Calculated properties

When ZrGa3 in I4/mmm is calculated with PBEsol, the cell volume V is 134.8 Å³ and the number of atoms in the cell is 8.

We ran SCAN on Ir3Nb in P6_3/mmc and found that its cell volume V (Z = 2) is 114.6 Å³ and its volume per atom is 14.32 Å³.